CdP₂O₆ (cadmium metaphosphate) (Pbca) was studied in r2SCAN, where its P–O nearest-neighbor distance equals 1.48 angstrom and its Cd–O nearest-neighbor distance equals 2.18 angstrom.